Simulation summary

DFT-HSE06 gives the (100) surface of Fe2Co5Ge [Pbam] (7.3 Å film) a D(E) averaged from about 0.2 eV below to about 0.2 eV above E_F of 0.240 states/eV per atom, a DOS spin polarization near E_F of -4.44 % and a largest local magnetic moment (spin contribution) of 3.358 μB.

r²SCAN+U gives V3O4 [C2/c] a maximum altermagnetic splitting ΔE_max of 0.33 eV, an average altermagnetic spin splitting of 0.046 eV and an altermagnetic (AM) stabilisation energy ΔE = min(E_non-AM) − min(E_AM) of 2.8 meV per magnetic atom.

r²SCAN with hybrid band edges gives the single-layer MoSe2–a-Ti0.8Al0.2O1.9 interface (remark: a learned potential made the glass; this method failed its lab check) a VBO (barrier for holes from the semiconductor into the insulator) of 2.815 eV.

r²SCAN+rVV10 predicts that KI4 [P1] has a DOS at the Fermi level of 0.15 per eV per atom.

DFT-r2SCAN predicts that Sc3Zr2NbN6 [C2/m] has an electric field gradient V_zz at Zr of -1.32 ×10²¹ V/m², an asymmetry parameter of the electric field gradient at Zr of 0.08, a size of the Zr NMR quadrupolar coupling C_Q of 5.61 MHz, a highest zero-field quadrupole resonance frequency of the Zr nuclei of 1.68 MHz, an electric field gradient V_zz at Nb of -1.22 ×10²¹ V/m² and an asymmetry parameter of the electric field gradient at Nb of 0.59.

DFT-r2SCAN gives SrMg4Sn3 [P4/mmm] a spectral reflectance R(λ) at 450 nm of 59 %, a spectral reflectance R(λ) at 550 nm of 55 %, a spectral reflectance R(λ) at 633 nm of 50 % and a spectral reflectance R(λ) at 650 nm of 49 %.

DFT-r2SCAN gives lead selenite [P21/c] a CBM effective mass of 1.70 m0.

a dielectric-dependent hybrid + spin-orbit coupling predicts that the interface of β-AlIn0.5Ga0.5O3 with β-Ga2O3 grown on β-AlIn0.5Ga0.5O3(−201) (remark: this method failed a lab check: barrier for holes) has a valence-band edge of the first layer above that of the second layer of 0.136 eV.

PET-OMat-S (machine-learned potential) gives Ta3Mn3Ir3Al2Tl [Imm2] (-1.5% (001) biaxial strain) a ΔE vs. the undeformed cell of 7.576 meV atom⁻¹ and a half-trace of the in-plane stress tensor (compression negative) of -5.361 GPa.

DFT-HSE06 gives KRaCuF6 [P312] a theoretical direct band gap of 4.28 eV and a theoretical SOC-corrected band gap of 4.20 eV.

DFT-r2SCAN gives CuAlGeS4 [I-4] (temperature: 300 K) an intragrain lattice thermal conductivity along a for a grain size of 100 nm of 4.1 W/(m·K), a b-axis κ_ph within one 100 nm crystallite of 4.1 W/(m·K) and a lattice contribution to the thermal conductivity along c within one grain of size 100 nm of 3.9 W/(m·K).

DFT-r2SCAN gives strontium magnesium fluoride [I41/a] a theoretical direct band gap of 7.67 eV.

HSE06 + spin-orbit coupling predicts that positive charge carriers (holes) in Y3In3ZrSe8 [R-3m] has a Seebeck coefficient S at room temperature and doping concentration 1e+18 cm⁻³ of 317 μV/K, a Seebeck coefficient S at room temperature and doping concentration 1e+19 cm⁻³ of 139 μV/K and a Seebeck coefficient S at room temperature and doping concentration 1e+20 cm⁻³ of 38 μV/K.

r²SCAN with HSE06 band edges gives the point defect H_i in Nb2Ir2GaSb [I-42d] (under the most favorable growth conditions for the defect) a defect formation energy E^f for a mid-gap Fermi level of 1.04 eV.

DFT-r2SCAN gives PtPd3Ni4Si8 [Pm] a D(E) averaged from about 0.4 eV below to about 0.4 eV above E_F of 0.255 states/eV per atom.

DFT-r2SCAN predicts that Sc3MgS [Pm-3m] has a n(Sc 3d) per atom summed over filled states of 2.0, a DOS-weighted average of E − E_F over occupied Sc 3d states of -1.35 eV, a n(S 3p) per atom summed over filled states of 4.6 and a DOS-weighted average of E − E_F over occupied S 3p states of -5.69 eV.